Computed values

According to r2SCAN, Rb2Pu(PO4)2 (space group P-3) has an unsigned on-site spin magnetic moment (Pu, w/ SOC) of 3.41 μ_B and a net μ_spin (SOC) of 3.84 μB per formula unit. According to r2SCAN+rVV10, Cs3PaPu2Se6 (space group C2/m) has an unsigned on-site spin magnetic moment (Pa, w/ SOC) of 1.00 μ_B, an unsigned on-site spin magnetic moment (Pu, w/ SOC) of 4.91 μ_B and a net μ_spin (SOC) of 11.63 μB per formula unit. At the r2SCAN level, tetragonal LaFeIrSi₂ (space group I4̄m2) shows an unsigned on-site spin magnetic moment (Fe, w/ SOC) of 1.77 μ_B. At the r2SCAN level, monoclinic Na₃Np₂HfS₆ (space group C2/m) shows an unsigned on-site spin magnetic moment (Np, w/ SOC) of 3.44 μ_B. At the r2SCAN level, orthorhombic PdSc₂NpO₈ (space group Cmmm) shows an unsigned on-site spin magnetic moment (Np, w/ SOC) of 0.94 μ_B. At the r2SCAN level, triclinic Ag₃TcI₂F₆ (space group P1̄) shows an unsigned on-site spin magnetic moment (Tc, w/ SOC) of 1.44 μ_B and a net μ_spin (SOC) of 2.10 μB per formula unit. At the r2SCAN+U+rVV10 level, orthorhombic CrI₂F₂ (space group Cmmm) shows an unsigned on-site spin magnetic moment (Cr, w/ SOC) of 2.56 μ_B. According to r2SCAN, hexagonal Ta₃MoS₆ (space group P6₃22) has an unsigned on-site spin magnetic moment (Mo, w/ SOC) of 0.65 μ_B. At the r2SCAN level, monoclinic Li₃Ce₂NpSe₆ (space group C2/m) shows an unsigned on-site spin magnetic moment (Ce, w/ SOC) of 1.01 μ_B and an unsigned on-site spin magnetic moment (Np, w/ SOC) of 3.55 μ_B. According to r2SCAN, Ba2Mn2PuN6 (space group R-3m) has an unsigned on-site spin magnetic moment (Mn, w/ SOC) of 1.17 μ_B, an unsigned on-site spin magnetic moment (Pu, w/ SOC) of 3.31 μ_B and an unsigned on-site spin magnetic moment (N, w/ SOC) of 0.16 μ_B. At the r2SCAN level, tetragonal Sc₂HfAs₂ (space group P4/mbm) shows an unsigned on-site spin magnetic moment (Sc, w/ SOC) of 0.19 μ_B. At the r2SCAN level, MgHf2FeIr2Al2 (space group P-4m2) shows an unsigned on-site spin magnetic moment (Fe, w/ SOC) of 2.38 μ_B. At the r2SCAN+U+rVV10 level, CsHg2MnCl8 (space group P-1) shows an unsigned on-site spin magnetic moment (Mn, w/ SOC) of 3.75 μ_B. At the r2SCAN+rVV10 level, monoclinic Na₂La₂PaSe₆ (space group C2/m) shows an unsigned on-site spin magnetic moment (Pa, w/ SOC) of 0.87 μ_B and a net μ_spin (SOC) of 0.93 μB per formula unit. At the r2SCAN level, monoclinic TlPaVO₅ (space group C2/c) shows an unsigned on-site spin magnetic moment (V, w/ SOC) of 0.67 μ_B and a net μ_spin (SOC) of 0.99 μB per formula unit. According to r2SCAN, orthorhombic Ca₂MnPt₂ (space group Immm) has an unsigned on-site spin magnetic moment (Mn, w/ SOC) of 4.07 μ_B. At the r2SCAN+U+rVV10 level, monoclinic RbSrMnI₅ (space group C2/c) shows an unsigned on-site spin magnetic moment (Mn, w/ SOC) of 4.53 μ_B. At the r2SCAN+U level, trigonal NaYPuCl₆ (space group P3̄1c) shows an unsigned on-site spin magnetic moment (Pu, w/ SOC) of 5.36 μ_B and a net μ_spin (SOC) of 5.86 μB per formula unit. At the r2SCAN level, Ca3In2NpN6 (space group C2/m) shows an unsigned on-site spin magnetic moment (Np, w/ SOC) of 1.09 μ_B. According to r2SCAN, Pu2F5 (space group Ibam) has an unsigned on-site spin magnetic moment (Pu, w/ SOC) of 4.73 μ_B. According to r2SCAN, tetragonal Sc₂Ti₂CBi₂ (space group I4/mmm) has an unsigned on-site spin magnetic moment (Ti, w/ SOC) of 0.57 μ_B. According to r2SCAN, Co3AuN (space group Pm-3m) has an unsigned on-site spin magnetic moment (Co, w/ SOC) of 1.63 μ_B and a net μ_spin (SOC) of 5.12 μB per formula unit. At the r2SCAN+U level, monoclinic ScUO₄ (space group P2₁/c) shows an unsigned on-site spin magnetic moment (U, w/ SOC) of 0.82 μ_B. At the r2SCAN level, tetragonal TaNb₂Mn (space group P4/mmm) shows an unsigned on-site spin magnetic moment (Nb, w/ SOC) of 0.53 μ_B and an unsigned on-site spin magnetic moment (Mn, w/ SOC) of 2.74 μ_B.